DFT results

compound, space group, system, observed, method, calculated band gap [eV]
Al₈As₃P₄Sb, P3m1, uniaxial strain ε = -0.75% along [11-20], -, HSE06 hybrid DFT, 0.9
Co₃Mn, P-6m2, constrained to the WCo₃ lattice, -, HSE06 hybrid DFT, 0.0
CCaCo₂Si, Cmcm, -, -, HSE06 hybrid DFT, 0.0
BaO₂Zn, I-42d, -, -, HSE06 hybrid DFT, 3.9
NiP₃Si₂, Imm2, -, -, r2SCAN meta-GGA, 0.0
Gd2Sc2Ge2C, I4/mmm, -, -, r2SCAN meta-GGA, 0.0
CuSnY₂, P4/mmm, constrained to the Y₂AgSn lattice, -, HSE06 hybrid DFT, 0.0
bixbyite Al₂O₃, -, -, Al2O3 (phase not stated): band gap = 9.0 eV (bulk), HSE06 hybrid DFT, 7.3